orthorhombic BaMn3Fe3O11 (Cmcm) was studied in r²SCAN+U, where its magnetisation equals 0.30 T. Within DFT (r2SCAN), TaMoNi14 (P4/mmm) is found to have a magnetisation of 0.26 T and a spin polarisation at Fermi level of -78 %. hexagonal Y6CrSb2 (P-62m) was studied in r²SCAN+rVV10, where its magnetisation equals 0.035 T and its spin polarisation at Fermi level equals 61 %. KOs2O8 (P-1) was studied in r²SCAN+rVV10, where its magnetisation equals 0.068 T and its spin polarisation at Fermi level equals 99 %. Within DFT (r2SCAN), trigonal MgPtNpO6 (P-31c) is found to have a magnetisation of 0.11 T. Within r²SCAN+rVV10, C12H8CuN4S2 (C2/c) is found to have a magnetisation of 0.038 T. triclinic CrNpO4(OH)2 (P-1) was studied in DFT (r2SCAN), where its magnetisation equals 0.33 T. Within DFT (r2SCAN), tetragonal Ti2MoMn3 (P4/mmm) is found to have a magnetisation of 0.11 T and a spin polarisation at Fermi level of -28 %. cubic NiCu (Fd-3m) was studied in DFT (r2SCAN), where its magnetisation equals 0.23 T and its spin polarisation at Fermi level equals -65 %. Within DFT (r2SCAN), tetragonal Co8Zn (I4/mmm) is found to have a magnetisation of 1.67 T and a spin polarisation at Fermi level of -61 %. monoclinic Cs3Y2US6 (C2/m) was studied in r²SCAN+rVV10, where its magnetisation equals 0.099 T and its spin polarisation at Fermi level equals 87 %. orthorhombic CaReO4 (Pbcn) was studied in DFT (r2SCAN), where its magnetisation equals 0.14 T. orthorhombic CuCr2PuO8 (Cmmm) was studied in r²SCAN+U, where its magnetisation equals 0.45 T and its spin polarisation at Fermi level equals 100 %. Within r²SCAN+rVV10, LaMgSb2 (P4/nmm) is found to have a magnetisation of 0.041 T and a spin polarisation at Fermi level of 37 %. Within DFT (r2SCAN), cubic ScZrCoCu (F-43m) is found to have a magnetisation of 0.078 T and a spin polarisation at Fermi level of 13 %. Within DFT (r2SCAN), orthorhombic CrMn5Co6 (Immm) is found to have a magnetisation of 1.86 T and a spin polarisation at Fermi level of 43 %. rhombohedral V3Fe3Al2 (R3m) was studied in DFT (r2SCAN), where its magnetisation equals 0.36 T and its spin polarisation at Fermi level equals -21 %. orthorhombic CoNiSi (Pnma) was studied in DFT (r2SCAN), where its magnetisation equals 0.23 T and its spin polarisation at Fermi level equals -37 %. Sc2Ru3Al (P63/mmc) was studied in DFT (r2SCAN), where its magnetisation equals 0.23 T and its spin polarisation at Fermi level equals 10 %. Within DFT (r2SCAN), ZrAgAl (Imma) is found to have a magnetisation of 0.24 T and a spin polarisation at Fermi level of -3 %. rhombohedral Tl3Np3TiS8 (R-3m) was studied in r²SCAN+rVV10, where its magnetisation equals 0.35 T and its spin polarisation at Fermi level equals 100 %. Within DFT (r2SCAN), monoclinic Rb2NpO2F4 (C2/m) is found to have a magnetisation of 0.072 T. Within DFT (r2SCAN), Ra2EuWO6 (Fm-3m) is found to have a magnetisation of 0.51 T and a spin polarisation at Fermi level of 99 %. Within r²SCAN+U, monoclinic FeGaSbO6 (C2/c) is found to have a magnetisation of 0.12 T. Within r²SCAN+rVV10, cubic neptunium antimonide (Fm-3m) is found to have a magnetisation of 0.74 T and a spin polarisation at Fermi level of 50 %. triclinic CrSO4·5H2O (P-1) was studied in r²SCAN+U+rVV10, where its magnetisation equals 0.26 T. MgNb4Ru5 (P4/mmm) was studied in DFT (r2SCAN), where its magnetisation equals 0.063 T and its spin polarisation at Fermi level equals 44 %. tetragonal La5YMg4 (P4/mmm) was studied in DFT (r2SCAN), where its magnetisation equals 0.026 T and its spin polarisation at Fermi level equals 4 %. monoclinic Na2Mn2USe6 (C2/m) was studied in r²SCAN+rVV10, where its magnetisation equals 0.44 T and its spin polarisation at Fermi level equals 100 %. orthorhombic Sc3MoO7 (C222_1) was studied in r²SCAN+U, where its magnetisation equals 0.093 T. gamma-Ti3O5 (C2/c) was studied in DFT (r2SCAN), where its magnetisation equals 0.27 T and its spin polarisation at Fermi level equals 94 %. Within r²SCAN+U+rVV10, monoclinic CrCl3·6H2O (C2/c) is found to have a magnetisation of 0.15 T.